Within PBE+U, rhombohedral As2BaFe2O8 [R-3] is found to have a conventional cell volume (hexagonal axes) of 544.4 Å³ and a number of formula units Z of 3.
tetragonal Na4O5Te [I4] was studied in HSE, where its conventional cell volume (20 atoms) equals 258.8 Å³ and its volume per atom equals 12.94 Å³.
orthorhombic AgHg2InSe4 [Ama2] was studied in PET-MAD-S 1.6 (machine-learned potential), where its conventional cell volume (32 atoms) equals 922.5 Å³ and its volume per atom equals 28.83 Å³.
Within r2SCAN+rVV10, hexagonal B6Mg2NaSc2 [P-6m2] is found to have a conventional cell volume of 138.5 Å³ and a number of formula units Z of 1.
NaCl-type TeY was studied in PET-OMat-S (machine-learned potential), where its conventional cell volume equals 234.5 Å³ and its number of atoms in the cell equals 8.
o-B3Ni4 was studied in r2SCAN0, where its conventional cell volume equals 224.0 Å³, its number of formula units Z equals 4 and its volume per atom equals 8.000 Å³.
Within r²SCAN, orthorhombic HfPd4Ti [Cmmm] is found to have a conventional cell volume (12 atoms) of 192.7 Å³.
Within r2SCAN+U, triclinic F8FeHg2Rb [P-1] is found to have a conventional cell volume of 195.4 Å³ and a number of atoms in the cell of 12.
Within r2SCAN+U, monoclinic FeLi2O3 [C2/m] is found to have a conventional cell volume of 193.9 Å³ and a number of formula units Z of 4.
tetragonal Br2Cs3I5In2 [I4/mmm] was studied in r2SCAN+rVV10, where its conventional cell volume (24 atoms) equals 1079 Å³.
Within r2SCAN+rVV10, monoclinic CMoSi2TiY2 [Cm] is found to have a conventional cell volume of 248.7 Å³, a number of formula units Z of 2 and a volume per atom of 17.76 Å³.
monoclinic AlF2O6V3 [C2/m] was studied in r2SCAN+U, where its conventional cell volume (Z = 2) equals 251.8 Å³.
Within r²SCAN, trigonal Ag2Mg2P4Sr3 [P-3m1] is found to have a conventional cell volume (Z = 1) of 256.9 Å³.
Within N12, tetragonal Ag2HfTe4Zn [I-4] is found to have a conventional cell volume (Z = 2) of 502.3 Å³.
Within PET-OMat-S (machine-learned potential), tetragonal FeTa2V [P4/mmm] is found to have a conventional cell volume of 60.09 Å³ and a number of atoms in the cell of 4.
AuCuFe2O4 [P-6m2] was studied in PET-OMat-S (machine-learned potential), where its conventional cell volume (8 atoms) equals 98.38 Å³.